DFT results

Within r2SCAN+rVV10, rhombohedral PuLiNa$_2$Br$_6$ (R3, no. 146) is found to have an effective electron mass in the c direction of 28 m₀.

Kr (P63/mmc) was studied in HSE06+D3, where its second-order elastic constant C$_{13}$ equals 0.68 GPa, its second-order elastic constant C$_{33}$ equals 3.13 GPa, its second-order elastic constant C$_{44}$ equals 0.74 GPa and its Voigt-Reuss-Hill Poisson ratio ν$_{VRH}$ equals 0.261.

Within r2SCAN+D3(BJ)-ATM, tetragonal Al$_4$InRh$_5$ (P4/mmm, no. 123) is found to have a DOS within ~0.2 eV of E$_F$ of 0.264 states/eV per atom.

Within r2SCAN+rVV10 with HSE06 band edges, Se-site Cl in triclinic TeSe (P1, no. 1) (1a (0.5, 0.23, 0.68)) (remark: further charges may be stable) is found to have a N$_{unpaired}$ (q = +1) of 0.00 and a N$_{unpaired}$ (q = 0) of 1.

K2LaRuO6 (Fm-3m) was studied in BEEF-vdW (remark: without LO-TO splitting), where its top zone-centre optical mode equals 736 cm-1.

the 2H-GaAs(21$\bar{3}$0) surface (top layer GaAs, then GaAs) was studied in r2SCAN, where its surface relaxation Δz of the outer Ga atoms (relative to the slab center, outward positive) equals -0.53 Å and its surface relaxation Δz of the outer As atoms (relative to the slab center, outward positive) equals 0.19 Å.

Within r2SCAN, monoclinic SrI$_2$·2H$_2$O (C2/c, no. 15) is found to have a non-SOC r2SCAN band gap of 4.02 eV.

A neutral Ta vacancy in tetragonal AlNiTa$_4$ (P4/mcc, no. 124) (24 atoms/cell) was studied in HSE06, where its DOS within ~0.4 eV of E$_F$ equals 0.568 states/eV per atom.

Within HSE06+D3, ScInS3 (P21/m) is found to have a theoretical bandgap of 2.82 eV.

tetragonal Mo$_8$W (I4/mmm, no. 139) (under biaxial strain of +3.6% in the (100) plane, other dimensions fixed) was studied in EAM (force field), where its lowest zone-centre optic mode frequency (negative when imaginary) equals 111.5 cm-1.

tetragonal ScBa$_2$O$_3$F (I4mm, no. 107) was studied in r2SCAN, where its powder SHG coefficient equals 1.17 pm/V, its maximum SHG coefficient d for parallel pump and harmonic polarizations equals 1.65 pm/V and its Miller's delta equals 0.061 pm/V.

Zn2Sn (Cmcm) was studied in r2SCAN, where its elastic constant C$_{11}$ equals 74.6 GPa, its elastic constant C$_{12}$ equals 62.0 GPa, its elastic constant C$_{13}$ equals 55.0 GPa, its elastic constant C$_{22}$ equals 85.0 GPa, its elastic constant C$_{23}$ equals 49.8 GPa and its elastic constant C$_{33}$ equals 121 GPa.

Within r2SCAN, tetragonal Mo$_2$WV (P4/mmm, no. 123) is found to have an average Bader volume of V of 10.8 Å3, an average Bader volume of W of 16.5 Å3 and an average Bader volume of Mo of 16.5 Å3.

Within r2SCAN, rhombohedral Ag$_3$BO$_3$ (R$\bar{3}$c, no. 167) is found to have a mass-specific isochoric heat capacity at 298 K of 0.344 kJ/(kg K).

Within r2SCAN+U, tetragonal CoSr$_2$O$_2$Cl$_2$ (I4/mmm, no. 139) is found to have a √⟨u_c²⟩ of Sr at 298 K of 0.094 Å, an rms vibrational amplitude of strontium in a direction perpendicular to c at 298 K of 0.086 Å, a √⟨u_c²⟩ of Co at 298 K of 0.103 Å, an rms vibrational amplitude of cobalt in a direction perpendicular to c at 298 K of 0.068 Å, a √⟨u_c²⟩ of O at 298 K of 0.111 Å and an rms vibrational amplitude of oxygen in a direction perpendicular to c at 298 K of 0.080 Å.

cubic IrW$_3$ (Pm$\bar{3}$n, no. 223) was studied in BEEF-vdW, where its average volume per atom equals 15.9 Å3/atom.

orthorhombic BiPd$_5$ (Cmme, no. 67) was studied in MACE-MPA-0 (machine-learned potential) (remark: without LO-TO splitting), where its top zone-centre optical mode equals 183 cm-1.

CuAl2-type In$_2$Ag was studied in r2SCAN, where its volume-normalised absorption cross-section of a small spherical particle in water over 400–700 nm equals 8.0 μm²/μm³ and its volume-normalised absorption cross-section of a small spherical particle in water over 700–1350 nm equals 1.8 μm²/μm³.

Within rVV10, rhombohedral Sc$_2$Te$_2$S (R$\bar{3}$m, no. 166) is found to have an average volume per atom of 26.4 Å3/atom.

orthorhombic Zn$_3$PdBa$_2$ (Fmmm, no. 69) was studied in r2SCAN, where its unscreened intraband plasma energy equals 3.91 eV, its unscreened plasma energy (minimum over polarisation directions) equals 3.45 eV, its lowest bulk plasmon energy equals 7.12 eV, its plasmonic figure of merit −ε′/ε″ at 633 nm equals 1.0, its total solar absorptance of an opaque surface equals 35 % and its visible light transmittance of a 10 nm film equals 44 %.

Within r2SCAN+U, cubic AlMnSr$_2$O$_6$ (Fm$\bar{3}$m, no. 225) is found to have a zz component of the Sr electric-field-gradient tensor in its principal axis system of 0.00 ×10²¹ V/m², a zz component of the Mn electric-field-gradient tensor in its principal axis system of 0.00 ×10²¹ V/m², a zz component of the Al electric-field-gradient tensor in its principal axis system of 0.00 ×10²¹ V/m², a zz component of the O electric-field-gradient tensor in its principal axis system of 5.84 ×10²¹ V/m², an O quadrupolar asymmetry parameter η$_Q$ of 0.00 and a magnitude of the O quadrupole coupling constant of 3.61 MHz.

Within r2SCAN, a neutral Cu vacancy (site 1 of 7) in orthorhombic ZnCu$_{14}$Au (Amm2, no. 38) (48 atoms/cell) is found to have a DOS within ~0.4 eV of E$_F$ of 0.290 states/eV per atom.

Cs4Al2O4(O2) (P2/m) was studied in r2SCAN, where its theoretical direct band gap equals 2.30 eV.

Within r2SCAN+rVV10, melt-quenched amorphous Ge$_{23}$In$_{15}$Te$_{62}$ (remark: a learned potential made the glass; this method failed its lab check; its conductivities tend to be low) is found to have an Allen-Feldman thermal conductivity at 100 K of 0.131 W/m-K, an Allen-Feldman thermal conductivity at 150 K of 0.136 W/m-K, an Allen-Feldman thermal conductivity at 200 K of 0.138 W/m-K, an Allen-Feldman thermal conductivity at 250 K of 0.139 W/m-K, an Allen-Feldman thermal conductivity at 400 K of 0.140 W/m-K and an Allen-Feldman thermal conductivity at 500 K of 0.141 W/m-K.